Calculations on Re2TaSi (Fm-3m) with r2SCAN yield a density of 16.40 g/cm³, an energy above competing phases of 161 meV/atom, a cohesive energy of 7.19 eV/atom and a states at Fermi level of 0.38 per eV per atom.
Calculations on WVNaO6 (R3) with HSE06 yield a calculated band gap of 3.45 eV.